formula  space group  theory  remark  result
Pd3CuAu2In6  R-3  MACE-MPA-0 (machine-learned potential)  -  unit cell volume (hexagonal axes, 36 atoms) 777.2 Å³
RbAgZnS2  C2/c  PBEsol  -  unit cell volume 462.9 Å³; number of atoms in the cell 20
Fe2ZrSi2  I4/mmm  MACE-MPA-0 (machine-learned potential)  -  unit cell volume 139.5 Å³; number of atoms in the cell 10; volume per atom 13.95 Å³
ST12 germanium  -  PBE  -  unit cell volume (12 atoms) 258.1 Å³; volume per atom 21.51 Å³
Rb2SnPbI6  P4/mmm  PBEsol  -  unit cell volume 474.3 Å³; number of formula units Z 1; volume per atom 47.43 Å³
rutile MoO2  P42/mnm  PBEsol  -  unit cell volume (Z = 2) 67.53 Å³
Sr2CuPd3P4  P-4m2  PBEsol  -  unit cell volume 173.5 Å³; number of atoms in the cell 10
ZnSc5GaAl4O16  P2/m  r2SCAN  -  unit cell volume 570.8 Å³; number of atoms in the cell 54; volume per atom 10.57 Å³
CsTl2H3F6  C2/m  PBEsol  -  unit cell volume (24 atoms) 485.1 Å³; volume per atom 20.21 Å³
ZrRhAs  F-43m  r2SCAN  -  unit cell volume (Z = 4) 223.9 Å³; volume per atom 18.66 Å³
Cu2CdIn2Se5  C2221  r2SCAN  -  unit cell volume (Z = 4) 1015 Å³
CrRh6Au  P4/mmm  MS-PBEl  doubtful  unit cell volume 111.2 Å³; number of formula units Z 1
Sc4RuNi2Zn  R-3m  r²SCAN+rVV10  -  unit cell volume (hexagonal axes, 24 atoms) 391.7 Å³; volume per atom 16.32 Å³
lithium zinc phosphide (LiZnP)  P63/mmc  r2SCAN  -  unit cell volume (6 atoms) 99.42 Å³; volume per atom 16.57 Å³
Nb2Mn2Si  C2/m  r2SCAN  -  unit cell volume (Z = 10) 719.5 Å³
InAlN2  I-42d  HSE06  -  unit cell volume 202.2 Å³; number of formula units Z 4